First-principles data

crystal; space group; theory; remark; result
orthorhombic GaInS3; Cmc2_1, No. 36; r2SCAN+D3(BJ); -; "unit cell volume 445.5 Å³; number of atoms in the cell 20; volume per atom 22.28 Å³"
orthorhombic Sc12Co2IrSnSi2; Immm, No. 71; r2SCAN meta-GGA; -; "unit cell volume 727.9 Å³; number of atoms in the cell 36"
orthorhombic BeZnS2; Pmn2_1, No. 31; OFR2; -; "unit cell volume (Z = 2) 133.2 Å³; volume per atom 16.66 Å³"
hexagonal ScZn2; P6/mmm, No. 191; GGA-PBEsol; -; "unit cell volume 50.00 Å³; number of atoms in the cell 3"
L10 NiPd; -; HISS; doubtful: it relaxed to a cell whose proportions differ from the given one's by over 8%; "unit cell volume 27.41 Å³; number of formula units Z 1"
LuFeBe4; P-6m2; r2SCAN meta-GGA; -; "unit cell volume 70.86 Å³; number of formula units Z 1"
tetragonal Cu4In3; I4/mmm, No. 139; GGA-PBEsol; -; unit cell volume (Z = 2) 225.8 Å³
B2 PdIn; -; GGA-PBE; -; unit cell volume (2 atoms) 35.94 Å³